At the r2SCAN meta-GGA level, CoNbO3 in R-3, #148 (remark: not the ground state) shows a largest spin moment on one atom of 2.127 μB.
At the r2SCAN meta-GGA level, Ca2Cu3 in Immm, #71 shows an elastic constant (C11) of 104 GPa, an elastic constant (C12) of 54.0 GPa, an elastic constant (C13) of 36.0 GPa, an elastic constant (C22) of 92.0 GPa, an elastic constant (C23) of 32.0 GPa and an elastic constant (C33) of 71.5 GPa.
According to HSE06 with spin–orbit coupling, the interface of GaAs0.6875Sb0.3125 with AlAs0.6875Sb0.3125, strained to AlAs0.75Sb0.25 (001) has an electron barrier from the first layer into the second of 0.299 eV, a hole barrier from the first layer into the second of 0.439 eV, a calculated first layer's gap of 0.821 eV and a calculated second layer's gap of 1.56 eV.
According to DFT (PBEsol), ordered Cs0.5Rb0.5VN2 in F-43m, #216 (uniaxially strained by -2% along [110]) has a lowest optical phonon at the zone centre (negative if imaginary) of -61.12 cm⁻¹.